Task: estimate the r2SCAN result for Hf3WO8 (space group P-4m2).
Answer: cell volume V 128.1 Å³, number of formula units Z 1 and volume per atom 10.68 Å³

Task: estimate the PET-OMat-S (machine-learned potential) result for rock-salt HgSe (space group Fm-3m).
Answer: cell volume (8 atoms) 196.2 Å³